Simulation summary

We ran rVV10 on the tantalum copper telluride TaCuTe₅ (Cmcm) and found that its formation energy is -0.12 eV per atom.